compound & space group & theory & remark & heaviest principal electron mass [m_0] \\
\hline
CsSn2Br5 & I4/mcm & r2SCAN+rVV10 & or more & 50 \\